First-principles data

[PET-OMAD-S (machine-learned potential)] AuBa4PTeS (Pm, no. 6): unit cell volume = 574.1 Å³, number of atoms in the cell = 16
[PET-OMat-S (machine-learned potential)] CoFeB2 (P21/m, no. 11): cell volume V = 63.05 Å³, number of formula units Z = 2